First-principles data

We ran a dielectric-dependent hybrid with spin–orbit coupling on Ba0.5Ca0.5Sn0.75Ge0.25O3/LaAl0.75Y0.25O3 on Ba0.5Ca0.5Sn0.75Ge0.25O3(001) (remark: this method failed a lab check: barrier for electrons) and found that its band offset CBM(LaAl₀.₇₅Y₀.₂₅O₃) − CBM(Ba₀.₅Ca₀.₅Sn₀.₇₅Ge₀.₂₅O₃) is 3.261 eV.
We ran r²SCAN with spin–orbit coupling on holes in BGGSe (P1) and found that its Seebeck coefficient S at room temperature and doping concentration 1e+18 cm⁻³ is 551 uV/K, its Seebeck coefficient S at room temperature and doping concentration 1e+19 cm⁻³ is 358 uV/K, its Seebeck coefficient S at room temperature and doping concentration 1e+20 cm⁻³ is 200 uV/K and its Seebeck coefficient S at room temperature and doping concentration 1e+21 cm⁻³ is 93 uV/K.
When AuCu₂Sn₃ (P6₃/mmc) is calculated with SevenNet-0 (machine-learned potential), the V/N is 20.7 A^3/atom.
When ScMgPt₂Al₂ (P3̄m1) is calculated with r2SCAN, the unscreened free-carrier plasma energy ħω_p is 5.90 eV, the minimum unscreened plasma energy over polarizations is 5.80 eV, the first (lowest) plasmon energy is 15.07 eV, the −ε′/ε″ (633 nm) is 0.38, the absorptance averaged over the solar spectrum in the opaque limit is 36 % and the light transmittance τ_v of a 10 nm layer is 34 %.
When SrCa₂Au₆ (Immm) is calculated with r2SCAN, the ε′(633 nm) is -0.98 and the imaginary permittivity ε″ at 633 nm is 14.
We ran r2SCAN on Y₄Fe₄In (C2/m) and found that its magnetization M is 0.00 μB/atom.
When KAlSnS₄ (I4̄) is calculated with r²SCAN+rVV10, the conduction-band effective mass parallel to the ab plane is 0.90 m₀ and the m_e* along c is 0.86 m₀.
We ran r²SCAN+rVV10 on InP(100) (F4̄3m) covered by CdSnAs₂(100) (I4̄2d), lattice match 2 and found that its shortest cross-interface distance d_min is 2.51 Å.
When a neutral vacancy on the selenium sublattice (VSe) (site 2 of 2) in ordered BaS₀.₂₅Se₀.₇₅ (R3̄m) (32-atom cell, from the pure elements) is calculated with r2SCAN, the defect formation energy is 5.09 eV.
When Ti₂WGe₂ (P4/mbm) is calculated with r2SCAN, the DOS(E_F) is 0.31 per eV per atom.
We ran r²SCAN+rVV10 on Eu₂OI₂ (Ibam) and found that its average Bader volume per Eu atom is 21.3 Å³, its average Bader volume per O atom is 15.1 Å³ and its average Bader volume per I atom is 45.3 Å³.
We ran r2SCAN on SrPd₂Si₂ (I4/mmm) and found that its phonon energy ħω below which 50% of the resistivity ρ(77 K) arises is 10 meV.